r²SCAN gives ScPd3Au2 in Cmmm, no. 65 (remark: metallic, and in good metals electrons carry most of the heat) a bulk over shear modulus of 2.80, a longitudinal sound speed of 4.27 km/s, a transverse sound speed of 2.10 km/s, a mean sound speed of 2.36 km/s, a Debye temperature of 277 K and a minimum lattice thermal conductivity of 0.73 W/(m K). r²SCAN gives YRhAl3 in Pnma, no. 62 a resistivity times mean free path along worst axis of 35.6 ×10⁻¹⁶ Ω m². r²SCAN gives Y2Ni4ZnGa3 in P-4m2, no. 115 an energy of formation of -0.5 eV/atom. r²SCAN+rVV10 gives HfSnS2Se2 in P-3m1, no. 164 a volume of 24 Å³/atom. r²SCAN gives Au2Ga in Cmc2_1, no. 36 a states at Fermi level with spin-orbit coupling of 0.17 per eV per atom. r²SCAN predicts that Zr3Pd4Sb4 in P-43m, no. 215 has a net moment of 0.0 μB/atom. GFN1-xTB (tight binding) predicts that Ti7NbS8 in P-6m2 has a density of states within about 0.4 eV of the Fermi level of 2.493 states/eV per atom. MEAM (force field) gives V5Ni in Cmmm (at 3 GPa) a lowest optical phonon at the zone centre (negative if imaginary) of 122.9 cm⁻¹.